DFT results

MgPd14Sn in P4/mmm, No. 123 was studied in DFT-r2SCAN, where its R(450 nm) equals 61 %, its R(550 nm) equals 64 %, its R(633 nm) equals 68 % and its R(650 nm) equals 69 %.
Within DFT-r2SCAN, Ca6SbO8 in Fm-3m is found to have a R(450 nm) of 11 %, a R(550 nm) of 12 %, a R(633 nm) of 11 % and a R(650 nm) of 10 %.
Within DFT-r2SCAN, Mg3RhPd in Cmcm, No. 63 is found to have a R(450 nm) of 51 %, a R(550 nm) of 57 %, a R(633 nm) of 61 % and a R(650 nm) of 61 %.
Ca2TaPt4Ga3 in P-4m2, No. 115 was studied in DFT-r2SCAN, where its R(450 nm) equals 49 %, its R(550 nm) equals 57 %, its R(633 nm) equals 58 % and its R(650 nm) equals 57 %.
Y2Cu3Ag in P4mm, No. 99 was studied in DFT-r2SCAN, where its R(450 nm) equals 48 %, its R(550 nm) equals 49 %, its R(633 nm) equals 48 % and its R(650 nm) equals 47 %.
FeNi2Zn in Cmmm, No. 65 was studied in DFT-r2SCAN, where its R(450 nm) equals 60 %, its R(550 nm) equals 56 %, its R(633 nm) equals 54 % and its R(650 nm) equals 54 %.
Mn6NiPt in P4/mmm, No. 123 was studied in DFT-r2SCAN, where its R(450 nm) equals 54 %, its R(550 nm) equals 53 %, its R(633 nm) equals 50 % and its R(650 nm) equals 50 %.
BaPdH4 in Cmcm, No. 63 was studied in DFT-r2SCAN, where its R(450 nm) equals 19 %, its R(550 nm) equals 35 %, its R(633 nm) equals 42 % and its R(650 nm) equals 43 %.
MgHf2Zn6 in P6/mmm, No. 191 was studied in DFT-r2SCAN, where its R(450 nm) equals 52 %, its R(550 nm) equals 56 %, its R(633 nm) equals 57 % and its R(650 nm) equals 57 %.
Within DFT-r2SCAN, SrEuZrTiO6 in F-43m, No. 216 is found to have a R(450 nm) of 18 %, a R(550 nm) of 15 %, a R(633 nm) of 14 % and a R(650 nm) of 13 %.
ordered SrAg2In1.5Ga0.5 in P-4m2, No. 115 was studied in DFT-r2SCAN, where its R(450 nm) equals 63 %, its R(550 nm) equals 77 %, its R(633 nm) equals 79 % and its R(650 nm) equals 80 %.
Within DFT-r2SCAN, Ca3Ge2Si2 in C2/m, No. 12 is found to have a R(450 nm) of 46 %, a R(550 nm) of 39 %, a R(633 nm) of 41 % and a R(650 nm) of 41 %.
Within DFT-r2SCAN, Nb5Ru10ZnB4 in P4/m is found to have a R(450 nm) of 57 %, a R(550 nm) of 56 %, a R(633 nm) of 56 % and a R(650 nm) of 56 %.
WNi2Rh in Pmmn, No. 59 was studied in DFT-r2SCAN, where its R(450 nm) equals 64 %, its R(550 nm) equals 63 %, its R(633 nm) equals 64 % and its R(650 nm) equals 63 %.
BaAgGa2Ge in Imm2, No. 44 was studied in DFT-r2SCAN, where its R(450 nm) equals 54 %, its R(550 nm) equals 58 %, its R(633 nm) equals 53 % and its R(650 nm) equals 52 %.
Ir2Cu3Zn4 in C2/m, No. 12 was studied in DFT-r2SCAN, where its R(450 nm) equals 54 %, its R(550 nm) equals 60 %, its R(633 nm) equals 65 % and its R(650 nm) equals 65 %.
Within DFT-r2SCAN, CuZn in Pnma is found to have a R(450 nm) of 38 %, a R(550 nm) of 75 %, a R(633 nm) of 90 % and a R(650 nm) of 90 %.
Within DFT-r2SCAN, Pd4CuIn in C2/m, No. 12 is found to have a R(450 nm) of 51 %, a R(550 nm) of 57 %, a R(633 nm) of 60 % and a R(650 nm) of 61 %.
Sr2Pd3AuSn4 in P-4m2, No. 115 was studied in DFT-r2SCAN, where its R(450 nm) equals 48 %, its R(550 nm) equals 62 %, its R(633 nm) equals 68 % and its R(650 nm) equals 69 %.
Within DFT-r2SCAN, Ba3YbTa2O9 in P-3m1, No. 164 is found to have a R(450 nm) of 12 %, a R(550 nm) of 7 %, a R(633 nm) of 13 % and a R(650 nm) of 14 %.
La2CuAgSi2 in P-6m2, No. 187 was studied in DFT-r2SCAN, where its R(450 nm) equals 39 %, its R(550 nm) equals 42 %, its R(633 nm) equals 48 % and its R(650 nm) equals 50 %.
PrCuSb2 in P4/nmm, No. 129 was studied in DFT-r2SCAN, where its R(450 nm) equals 47 %, its R(550 nm) equals 47 %, its R(633 nm) equals 49 % and its R(650 nm) equals 49 %.
AuHf4S8 in F-43m, No. 216 was studied in DFT-r2SCAN, where its R(450 nm) equals 39 %, its R(550 nm) equals 32 %, its R(633 nm) equals 27 % and its R(650 nm) equals 26 %.
Within DFT-r2SCAN, ordered CaGa0.5Al0.5 in P4/mmm, No. 123 is found to have a R(450 nm) of 60 %, a R(550 nm) of 53 %, a R(633 nm) of 65 % and a R(650 nm) of 64 %.
MgZrInAl in Pmmm, No. 47 was studied in DFT-r2SCAN, where its R(450 nm) equals 51 %, its R(550 nm) equals 54 %, its R(633 nm) equals 53 % and its R(650 nm) equals 52 %.
Within DFT-r2SCAN, Mg2InGa2 in P4/mbm is found to have a R(450 nm) of 82 %, a R(550 nm) of 84 %, a R(633 nm) of 86 % and a R(650 nm) of 87 %.
Within DFT-r2SCAN, Pd8Bi2Sb in C2/m, No. 12 is found to have a R(450 nm) of 50 %, a R(550 nm) of 58 %, a R(633 nm) of 60 % and a R(650 nm) of 61 %.
Within DFT-r2SCAN, MoPt2Si3 in Pmc21 is found to have a R(450 nm) of 44 %, a R(550 nm) of 44 %, a R(633 nm) of 47 % and a R(650 nm) of 47 %.
Within DFT-r2SCAN, AgGa3Al in Pmma, No. 51 is found to have a R(450 nm) of 80 %, a R(550 nm) of 79 %, a R(633 nm) of 80 % and a R(650 nm) of 80 %.
PuSi2 in P6/mmm, No. 191 was studied in DFT-r2SCAN, where its R(450 nm) equals 56 %, its R(550 nm) equals 57 %, its R(633 nm) equals 60 % and its R(650 nm) equals 60 %.
HfCu9In2 in R-3m, No. 166 was studied in DFT-r2SCAN, where its R(450 nm) equals 59 %, its R(550 nm) equals 66 %, its R(633 nm) equals 69 % and its R(650 nm) equals 70 %.
Within DFT-r2SCAN, BaAl2 in Fd-3m, No. 227 is found to have a R(450 nm) of 60 %, a R(550 nm) of 56 %, a R(633 nm) of 62 % and a R(650 nm) of 64 %.